First-principles data

When Ni$_9$ScMg$_2$ (R$\bar{3}$m) (under biaxial strain of +2% in the (0001) plane) is calculated with r²SCAN, the density of states within about 0.4 eV of the Fermi energy is 0.909 states/eV per atom, the near-E$_F$ spin polarization is -40.69 %, the largest single-site spin moment (m$_{max}$) is 0.400 μ_B, the energy relative to the unstrained structure is 8.897 meV/atom and the average in-plane stress (σ$_{xx}$ + σ$_{yy}$)/2 (tensile > 0) is 5.561 GPa.

When VNi5In (P4/mmm) is calculated with SOGGA11, the density of states within about 0.4 eV of the Fermi energy is 0.739 states/eV per atom.

When Al$_7$GaN$_4$As$_4$ (R3m) (in the GaAl$_7$N$_4$P$_4$ lattice) is calculated with r2SCAN+D3(BJ)-ATM, the density of states within about 0.4 eV of the Fermi energy is 0.090 states/eV per atom.

When VNi5 (Cmmm) is calculated with DFT-LDA, the density of states within about 0.4 eV of the Fermi energy is 1.130 states/eV per atom.

When a neutral Fe monovacancy (V$_{\mathrm{Fe}}$) (site 4 of 5) in CoFe$_7$ (Pmmm) (32-atom host supercell) is calculated with r²SCAN, the density of states within about 0.4 eV of the Fermi energy is 0.630 states/eV per atom, the near-E$_F$ spin polarization is -57.20 %, the total spin magnetic moment of the cell is 79.38 μ_B and the largest single-site spin moment (m$_{max}$) is 2.945 μ_B.

When Y$_3$PSe$_2$ (C2/m) is calculated with HSE12s, the density of states within about 0.4 eV of the Fermi energy is 0.359 states/eV per atom.

When CdMgTe$_2$ (P$\bar{6}$m2) (4/4 superlattice) is calculated with GGA-PBEsol, the density of states within about 0.4 eV of the Fermi energy is 0.169 states/eV per atom.

When Pt$_3$Zn$_3$Ta$_2$ (Pmm2) (1/1 superlattice) is calculated with mBEEF, the density of states within about 0.4 eV of the Fermi energy is 0.517 states/eV per atom.

When In3NAsSb (Cm) (Cm order with 33% unlike pairs) is calculated with r²SCAN, the density of states within about 0.4 eV of the Fermi energy is 0.160 states/eV per atom.

When NbC (Immm) is calculated with DFT-LDA, the density of states within about 0.4 eV of the Fermi energy is 0.373 states/eV per atom.

When Ni$_4$PdMn (F$\bar{4}$3m) (noncoplanar tetrahedral spin state) is calculated with GGA-PBEsol, the density of states within about 0.4 eV of the Fermi energy is 1.375 states/eV per atom, the largest single-site spin moment (m$_{max}$) is 3.668 μ_B and the relative total energy (ferromagnetic start = 0) is 24.78 meV per Mn atom.

We ran r²SCAN on a neutral Si-on-Ge antisite defect (Si$_{\mathrm{Ge}}$) in WTaGe$_2$Si$_2$ (P4/mmm) (24-atom host supercell) and found that its density of states within about 0.4 eV of the Fermi energy is 0.227 states/eV per atom.